Simulation summary

Compound  Method  Remark  Result
Ga2AsP(112) (P-4m2) [zincblende (110)] covered by WS2(0001) (P6_3/mmc)  r²SCAN+rVV10  -  work of separation W_sep 0.26 J m⁻²; shortest interfacial contact distance 3.41 Å; interface dipole 0.03 eV
Na2Se(111) (Fm-3m) covered by AlGaAs2(001) (P-4m2) [zincblende (100)]  r²SCAN+rVV10  -  work of separation W_sep 0.50 J m⁻²; shortest interfacial contact distance 2.43 Å; interface dipole 1.80 eV
PdGa(100) (P2_13) covered by VP(10-10) (P6_3/mmc)  r²SCAN+rVV10  -  work of separation W_sep 1.85 J m⁻²; shortest interfacial contact distance 2.29 Å; work function of VP minus that of PdGa 0.330 eV
FeP2(101) (Pnnm) covered by ZrSi2(010) (Cmcm)  r²SCAN+rVV10  this method failed a lab check: work of separation  work of separation W_sep 3.76 J m⁻²